Calculated properties

## YSi2 (yttrium disilicide) (#12)
r²SCAN+SOC results
volume of the conventional unit cell: 264.2 Å³
number of formula units Z: 4
volume per atom: 22.01 Å³

## LuNi2Ga2 (#139)
DFT (r2SCAN) results
volume of the conventional unit cell (Z = 2): 156.0 Å³

## N2SeS2Cl (#61)
HSE06+D3 results
volume of the conventional unit cell: 938.9 Å³
number of formula units Z: 8

## HfHO (#115)
DFT (r2SCAN) results
volume of the conventional unit cell: 356.0 Å³
number of formula units Z: 12

## Mg4SnSiO8 (F-43m)
SCAN results
volume of the conventional unit cell: 575.5 Å³
number of atoms in the cell: 56

## YbNiIn5 (#123)
MACE-MPA-0 (machine-learned potential) results
volume of the conventional unit cell (7 atoms): 162.9 Å³
volume per atom: 23.27 Å³

## YHf5N6 (#12)
DFT (r2SCAN) results
volume of the conventional unit cell: 287.8 Å³
number of atoms in the cell: 24

## In5As2PSO2 (Pmm2)
DFT-LDA results
volume of the conventional unit cell: 275.2 Å³
number of formula units Z: 1

## zinc-blende AlAs (F-43m)
RPBE+D3 results
volume of the conventional unit cell (8 atoms): 185.8 Å³

## NaCl-type lanthanum nitride
r²SCAN+rVV10 results
volume of the conventional unit cell: 148.0 Å³
number of formula units Z: 4

## Sr5TaSbN4 (#129)
r²SCAN+rVV10 results
volume of the conventional unit cell (22 atoms): 507.8 Å³

## InBP2 (#160)
DFT (r2SCAN) results
volume of the conventional unit cell (hexagonal axes): 219.6 Å³
number of formula units Z: 3

## BeGa2GeN4 (#82)
r²SCAN+rVV10 results
volume of the conventional unit cell: 163.0 Å³
number of formula units Z: 2

## CsCl-type OsAl
DFT (r2SCAN) results
volume of the conventional unit cell (2 atoms): 26.92 Å³
volume per atom: 13.46 Å³

## zinc blende magnesium selenide (#216)
PET-MAD-S 1.6 (machine-learned potential) results
volume of the conventional unit cell (8 atoms): 211.1 Å³

## Y3SnN (Pm-3m)
DFT (r2SCAN) results
volume of the conventional unit cell: 110.0 Å³
number of formula units Z: 1